Computed values

NiAgCu$_2$ [R$\bar{3}$m] / PET-OMat-S (machine-learned potential) / unit cell volume (hexagonal axes): 157.4 Å³ / number of atoms in the cell: 12 / volume per atom: 13.12 Å³
Li$_3$Hg$_2$In$_3$Se$_3$S$_5$ [P1] / HISS / unit cell volume: 390.4 Å³ / number of formula units Z: 1 / volume per atom: 24.40 Å³
In$_2$ZnN [Cmcm] / r²SCAN / unit cell volume: 270.2 Å³ / number of formula units Z: 4
Ga$_2$ScAlO$_6$ [P1] / GGA-PBEsol / unit cell volume: 215.7 Å³ / number of formula units Z: 2
Na$_2$CoMn$_2$S$_6$ [C2/m] / r²SCAN / unit cell volume (22 atoms): 409.6 Å³
Ti$_5$Ir [Cmmm] / r²SCAN+SOC / unit cell volume (12 atoms): 194.1 Å³ / volume per atom: 16.18 Å³
BaTi$_2$Ir$_2$ [I4/mmm] / HSE12s / unit cell volume: 211.2 Å³ / number of atoms in the cell: 10
InGaAlP$_3$ [P3m1] / PET-OMat-S (machine-learned potential) / unit cell volume (6 atoms): 135.9 Å³
Sc$_2$Rh$_4$PbAl [P4/mmm] / HSEsol / unit cell volume (8 atoms): 123.5 Å³
LiBaPaSe$_3$ [P2$_1$/m] / r²SCAN+rVV10 / unit cell volume: 329.2 Å³ / number of atoms in the cell: 12
TiFe$_6$Si$_5$ [Immm] / r²SCAN / unit cell volume: 252.0 Å³ / number of atoms in the cell: 24 / volume per atom: 10.50 Å³
YSc2Hf [R3m] / r²SCAN / unit cell volume (hexagonal axes): 312.6 Å³ / number of formula units Z: 3 / volume per atom: 26.05 Å³